Simulation summary

Calculations on C13H18N4S (P-1, triclinic) with r2SCAN+rVV10 yield a shear modulus μ of 3.9 GPa, a Young's modulus (Y) of 10.4 GPa, a negative ratio of transverse to axial strain of 0.34, a ρ_calc of 1.34 g/cc, an inverse volume compressibility of 10.5 GPa and a universal anisotropy index A^U of 1.2.
With DFT (r2SCAN), we obtain for Sr2ZnGa2 (C2/m) a reflectance trough wavelength of 420 nm and a reflectance at the dip minimum of 48 %.
Calculations on Cl4CsOV (C2, monoclinic) with DFT (r2SCAN) yield a ⟨d_NN⟩ for Cl of 2.270 Å.
With SevenNet-l3i5 (machine-learned potential), we obtain for KNb2O6Rb (Amm2, orthorhombic) a volume of 14.1 Å3/atom.
Calculations on Mn2Pb (Cmcm, orthorhombic) with DFT (r2SCAN) yield an E_form of 0.18 eV/atom.
With r2SCAN+SOC, we obtain for AgAsS2 (R-3) a ratio of electrical conductivity to relaxation time at 900 K without doping of 0.00058 ×10¹⁸ per Ω m s.
Calculations on Al2La2Zn15 (R-3m, rhombohedral) with DFT (r2SCAN) yield a real part of the dielectric function at 633 nm of -4.8 and an imaginary relative permittivity (2nk) at 633 nm of 44.
Calculations on Y4TeS2 (R-3m) with r2SCAN+rVV10 yield a d(log moment)/d(log volume) of 0.37 and an inverse volume compressibility of 73.0 GPa.
Calculations on La2Pt4ScSi3 (P-4m2, tetragonal) with DFT (r2SCAN) yield an electric field gradient V_zz at La of 8.58 ×10²¹ V/m², a η of the EFG at La of 0.30, a magnitude of e²qQ/h at the La site of 42.8 MHz, a highest La NQR frequency of 9.08 MHz, an electric field gradient V_zz at Sc of 4.10 ×10²¹ V/m² and a η of the EFG at Sc of 0.00.
With hybrid DFT (HSE06), we obtain for Cl6CuLuRb2 (Fm-3m, cubic) a calculated minimum direct band gap of 4.78 eV and a calculated E_g^SOC of 4.47 eV.
Calculations on AuLa5Sn3 (P6_3/mcm, hexagonal) with DFT (r2SCAN) yield a total spin mag. moment incl. SO coupling of 1.66 μB per formula unit.
Calculations on BIn4NP4 (R3m, rhombohedral) with HISS yield a calculated bandgap of 0.41 eV.
Calculations on ilmenite-type sodium manganese trichloride with r2SCAN+U yield a specific heat c_v at 298 K of 0.643 kJ/(kg K).
Calculations on Ge2PdY2 (C2/m, monoclinic) with DFT (r2SCAN) yield a distance between the nearest palladium and germanium atoms of 2.52 Å and a distance between the nearest yttrium and germanium atoms of 2.97 Å.
Calculations on valence-band holes in half-Heusler titanium nickel tin (F-43m, cubic) with HSE06+SOC yield a Seebeck coefficient at 600 K and a carrier concentration of 1e+18 cm⁻³ of 187 μV/K, a Seebeck coefficient at 600 K and a carrier concentration of 1e+19 cm⁻³ of 520 μV/K, a Seebeck coefficient at 600 K and a carrier concentration of 1e+20 cm⁻³ of 339 μV/K and a Seebeck coefficient at 600 K and a carrier concentration of 1e+21 cm⁻³ of 149 μV/K.
With hybrid DFT (HSE06), we obtain for C3H3KN10O2 (P-1, triclinic) a calculated bandgap of 4.11 eV.
With r2SCAN+D3(BJ), we obtain for AgAsNa2Se4 (I-4, tetragonal) (remark: without LO-TO splitting) a highest phonon wavenumber at q = 0 (without LO–TO splitting) of 284 1/cm.
With r2SCAN+D3(BJ)-ATM, we obtain for RbBiO2 (C2/c) an average high-frequency dielectric constant of 3.713 and an orientationally averaged refractive index in the long-wavelength limit of 1.927.
With hybrid DFT (HSE06), we obtain for Hg2Mg2Se3Te (R3m, rhombohedral) a calculated minimum direct band gap of 0.825 eV.
With r2SCAN+rVV10, we obtain for the Au(001)/LiNbO3(11−20) interface (remark: this method failed a lab check: a work of adhesion's change between two substrates) a work of separation (WoS) of 0.68 J/m^2, a W_adh (upper limit 2 × metal surface energy) of 0.68 J/m^2 and a wetting angle of 121 degrees.
With r2SCAN+rVV10, we obtain for the (010) surface of P2S7 (P21/c) (ending in S over S, S, S and S, from the bulk band edges) a surface ionization potential of 6.40 eV.
Calculations on the IrTi2V2 (101) surface (I4/mmm, tetragonal) (11.9 Å film) with DFT (PBEsol) yield a calculated bandgap of 0.00 eV.
Calculations on the molybdenyl nitrate (100) surface (P2_1/c, monoclinic) (O termination above ON) with r2SCAN+rVV10 yield an isotropic part of the surface stress tensor (positive for tension) of -0.1 N/m.
With DFT (r2SCAN), we obtain for the antimony trifluoride (100) surface (Ama2, orthorhombic) a surface energy σ of 0.18 J/m^2.
With r2SCAN+rVV10, we obtain for cubic CoAl(100)/half-Heusler YNiSb(100) a shortest film–substrate distance of 2.29 Å and an interface dipole of 0.593 eV.
With hybrid DFT (HSE06), we obtain for Na3O6Sr2W (C2/m, monoclinic) a calculated bandgap of 1.80 eV.
With DFT (r2SCAN), we obtain for Ir4RhTi (Cmmm, orthorhombic) an unscreened Drude plasma energy of 5.52 eV, a minimum unscreened plasma energy over polarizations of 4.06 eV, a Q_LSP (−ε′/ε″) at 633 nm of 0.14, a solar-weighted absorptance of an optically thick sample of 30 %, a daylight transmission at 10 nm thickness of 9 % and a hyperbolic spectral bandwidth Δ(ħω) of 0.00 eV.
With DFT (r2SCAN), we obtain for a-W0.55Ir0.4Au0.05 (remark: a learned potential made the glass; not converged) a Seebeck coefficient at room temperature of 1.9 μV/K.
With DFT (r2SCAN), we obtain for AlNiPtRh (I-4m2, tetragonal) (remark: metallic, and in good metals electrons carry most of the heat) a K/G of 2.49, a speed of sound (longitudinal) of 5.27 km/s, a transverse speed of sound of 2.69 km/s, a mean acoustic wave velocity of 3.02 km/s, a Debye temperature (Θ_D) of 379 K and a minimum lattice thermal conductivity of 1.1 W/(m·K).
With DFT (r2SCAN), we obtain for a dilute solid solution of bismuth in Cr3NPd (P-4m2, tetragonal) (remark: it replaces Pd) an enthalpy of solution at saturation of 1.08 eV and a ΔV of 10.7 Å³ per solute atom.
With r2SCAN+U, we obtain for Mn6O12Sb (R-3, rhombohedral) (at 600 K) (remark: metallic, and in good metals electrons carry most of the heat; the lattice part leaves out scattering by electrons, so may be too high) a κ_L of 2.0 W/(m·K), an isotope-pure lattice thermal conductivity (LTC) of 2.0 W/(m·K), a phonon thermal conductivity for a grain size of 100 nm of 1.8 W/(m·K), a phonon thermal diffusivity D_ph of 0.54 mm²/s, an isochoric volumetric heat capacity of 3.66 MJ/(m³ K) and a heat-capacity-weighted anharmonic linewidth-to-frequency ratio in percent of 6.2.
Calculations on hexagonal AlN(11-20)/β-TeO3(01-12), fit 2 with r2SCAN+rVV10 yield a work of interfacial separation of 2.48 J/m^2, a shortest film–substrate distance of 1.87 Å and an interface dipole of -2.95 eV.